Computed values

Formula; Space group; Case; Theory; Remark; Result
wurtzite AlN; P63mc; Hf on Al's site next to Si on Al's site; HSE06; the host may rearrange around Hf_Al–Si_Al(-2); binding energy Eb (Fermi level at the conduction band minimum, energy released on pairing) 1.66 eV
bixbyite In2O3; Ia-3; Hf on In's site next to Si on In's site; HSE06; -; binding energy Eb (Hf_In[+] + Si_In[+] ⇌ (Hf_In–Si_In)[2+], energy released on pairing) -0.07 eV
zircon-type HfSiO4; -; N–N defect pair (NO–NO); HSE06; the host may rearrange around N_O–N_O(+3); binding energy Eb (N_O[+] + N_O[2+] ⇌ (N_O–N_O)[3+], energy released on pairing) 3.66 eV
ferroelectric orthorhombic HfO2; -; Sr–Y defect pair (SrHf–YHf); HSE06; the host may rearrange around Sr_Hf(+1); binding energy Eb (Sr_Hf[+] + Y_Hf[-] ⇌ (Sr_Hf–Y_Hf)[0], energy released on pairing) 0.37 eV
4H-SiC; -; B–Ga defect pair (BC–GaSi); r²SCAN; -; "binding energy Eb (B_C[0] + Ga_Si[0] ⇌ (B_C–Ga_Si)[0], energy released on pairing) 0.90 eV; binding energy Eb (B_C[0] + Ga_Si[-] ⇌ (B_C–Ga_Si)[-], energy released on pairing) 0.37 eV; binding energy Eb (B_C[-] + Ga_Si[-] ⇌ (B_C–Ga_Si)[2-], energy released on pairing) -0.82 eV"
beta-Ga2O3; -; Cl–Cl defect pair (ClO–ClO); HSE06; -; binding energy Eb (Cl_O[+] + Cl_O[+] ⇌ (Cl_O–Cl_O)[2+], energy released on pairing) -0.33 eV
GaAs; -; O–Te defect pair (OAs–TeAs); HSE06; "the host may rearrange around O_As–Te_As(0); the host may rearrange around O_As(-1)"; binding energy Eb (Fermi level at the conduction band minimum, energy released on pairing) 0.86 eV
hexagonal La2O3; P-3m1, No. 164; N–vacancy defect pair (NO–VO); r²SCAN; "N_O–v_O(+7) has rearranged away from the named sites; N_O–v_O(+7) may not be converged; the host may rearrange around N_O(+5); N_O(+5) may not be converged; a level of N_O–v_O may be missing"; binding energy Eb (N_O[5+] + V_O[2+] ⇌ (N_O–V_O)[7+], energy released on pairing) -0.85 eV
GaN; -; Al–vacancy defect pair (AlGa–VN); r²SCAN; -; "binding energy Eb (Al_Ga[0] + V_N[3+] ⇌ (Al_Ga–V_N)[3+], energy released on pairing) -0.18 eV; binding energy Eb (Al_Ga[0] + V_N[+] ⇌ (Al_Ga–V_N)[+], energy released on pairing) -0.37 eV; binding energy Eb (Al_Ga[0] + V_N[0] ⇌ (Al_Ga–V_N)[0], energy released on pairing) -0.45 eV"